DFT results

Crystal, Space group, Method, Cell volume (hexagonal axes) [Å³], Number of formula units Z
UPa₃Rb₃S₈, R-3m, r2SCAN+rVV10, 1312, 3